First-principles data

- Y2PdGa [P21/m, No. 11], (001) surface, top layer Y, then Ga: r²SCAN tensile surface stress averaged over directions 1.9 N/m
- Nb3O7F [Pnma, No. 62]: r²SCAN energy above hull 28 meV/atom, cohesive energy 6.58 eV/atom, density 4.37 g/cm³ [experiment: Nb3O7F (orthorhombic, Cmmm): density = 4.37 g/cm³ (calculated from X-ray cell)]